Simulation summary

At the r2SCAN+rVV10 level, P63/mmc Mg(0001) on P-3m1 Sc2C(0001) shows a minimum interfacial distance of 3.05 angstrom and a junction contact potential of -0.335 eV. According to r2SCAN+rVV10, Pnma PtSi(101) on Pm-3m TmMg(110) has a minimum interfacial distance of 2.62 angstrom and a junction contact potential of 1.20 eV. At the r2SCAN+rVV10 level, cubic Cu(100) on cubic SrTe(100), coincidence cell 2 shows a minimum interfacial distance of 2.68 angstrom and an interface dipole barrier of 1.53 eV. At the r2SCAN+rVV10 level, Pn-3m SiC2N4(100) on I4/mmm Ba2SnO4(001) shows a minimum interfacial distance of 1.31 angstrom. At the r2SCAN+rVV10 level, cubic CoSi(110) on cubic Gd2O3(110) shows a minimum interfacial distance of 1.68 angstrom and an interface dipole barrier of 2.93 eV. According to r2SCAN+rVV10, I4/m Ta4N5(001) on F-43m CdTe(110) has a minimum interfacial distance of 2.85 angstrom and an interface dipole barrier of -1.67 eV. At the r2SCAN+rVV10 level, cubic DyH2(111) on tetragonal Zr3GeO8(101) shows a minimum interfacial distance of 2.05 angstrom and an interface dipole barrier of 0.62 eV. At the r2SCAN+rVV10 level, cubic Pt(100) on orthorhombic AgCd2GaS4(010), coincidence cell 3 shows a minimum interfacial distance of 2.30 angstrom and an interface dipole barrier of 0.417 eV. According to r2SCAN+rVV10, cubic YMg(110) on TiO2(100) (P4_2/mnm) has a minimum interfacial distance of 2.04 angstrom and an interface dipole barrier of -1.68 eV. At the r2SCAN+rVV10 level, P-62m Pd2Si(11-21) on P63mc AlN(11-20) shows a minimum interfacial distance of 1.76 angstrom and an interface dipole barrier of 0.92 eV. At the r2SCAN+rVV10 level, hexagonal LaGa2(10-11) on cubic BN(110) shows a minimum interfacial distance of 2.12 angstrom and an interface dipole barrier of -0.774 eV. At the r2SCAN+rVV10 level, cubic GaSb(100) on tetragonal InGaAs2(001) [zincblende (100)], coincidence cell 4 shows a minimum distance across the interface of 2.46 angstrom. According to r2SCAN+rVV10, cubic RuAl(110) on tetragonal AlInAs2(100) [zincblende (110)] has a minimum interfacial distance of 2.43 angstrom and an interface dipole barrier of 0.30 eV. At the r2SCAN+rVV10 level, tetragonal NbP(001) on cubic Li(100) shows a minimum interfacial distance of 2.47 angstrom. According to r2SCAN+rVV10, cubic Pd13Te3(100) on TiO2(100) (P4_2/mnm) has a minimum interfacial distance of 2.16 angstrom and an interface dipole barrier of -0.76 eV. At the r2SCAN+rVV10 level, R-3m Ti8C5(01-12) on F-43m InP(110) shows a minimum interfacial distance of 2.34 angstrom and an interface dipole barrier of -0.898 eV. At the r2SCAN+rVV10 level, P63/m Nb3Se4(10-10) on I-42m NiSi3P4(100) shows a minimum interfacial distance of 2.45 angstrom and an interface dipole barrier of -1.41 eV. At the r2SCAN+rVV10 level, cubic FeNi3(110) on cubic Ag2O(110) shows a minimum interfacial distance of 1.79 angstrom and an interface dipole barrier of -0.12 eV. At the r2SCAN+rVV10 level, cubic NbN(100) on cubic ScPdSb(100) shows a minimum interfacial distance of 2.06 angstrom and an interface dipole barrier of -0.799 eV. According to r2SCAN+rVV10, orthorhombic ZrSi2(010) on rhombohedral Sb(0001) has a minimum interfacial distance of 2.67 angstrom. At the r2SCAN+rVV10 level, hexagonal MoP(10-11) on orthorhombic Zn2SnO4(100) [spinel (110)] shows a minimum interfacial distance of 2.03 angstrom and an interface dipole barrier of -0.54 eV. According to r2SCAN+rVV10, Fm-3m Au(100) on Fd-3m ZnGa2O4(100) has a minimum interfacial distance of 2.23 angstrom and an interface dipole barrier of -0.640 eV. At the r2SCAN+rVV10 level, hexagonal NbN(10-10) on orthorhombic BaH2(001) shows a minimum interfacial distance of 1.84 angstrom and an interface dipole barrier of 2.31 eV. According to r2SCAN+rVV10, Fm-3m Cu(100) on P63mc GaN(10-10), fit 2 has a minimum interfacial distance of 1.96 angstrom and an interface dipole barrier of -0.115 eV. According to r2SCAN+rVV10, Fm-3m Al(111) on R-3m Ba3V2O8(0001) has a minimum interfacial distance of 1.90 angstrom and an interface dipole barrier of 3.56 eV. At the r2SCAN+rVV10 level, cubic TbAs(100) on orthorhombic Ba2In2O5(100) shows a minimum interfacial distance of 2.06 angstrom. According to r2SCAN+rVV10, hexagonal YbSi2(10-11) on monoclinic Ni3Sn4(100) has a minimum interfacial distance of 2.23 angstrom and a junction contact potential of 0.00 eV. According to r2SCAN+rVV10, tetragonal TiAl3(101) on cubic InSb(110) has a minimum interfacial distance of 2.66 angstrom and an interface dipole barrier of 0.24 eV. At the r2SCAN+rVV10 level, C2/m Ni3Sn4(001) on Pbca PdSe2(001) shows a minimum interfacial distance of 2.33 angstrom and an interface dipole barrier of -0.289 eV. At the r2SCAN+rVV10 level, I4/mmm In(001) on Fm-3m Li3Sb(100), fit 2 shows a minimum interfacial distance of 2.84 angstrom and an interface dipole barrier of 1.55 eV. According to r2SCAN+rVV10, P63/mmc RhTe(10-10) on F-43m CdTe(110) has a minimum interfacial distance of 3.04 angstrom and an interface dipole barrier of 0.15 eV. At the r2SCAN+rVV10 level, Cmcm ScGe(001) on R-3 CaSnF6(01-12) shows a minimum interfacial distance of 1.98 angstrom and an interface dipole barrier of -0.53 eV.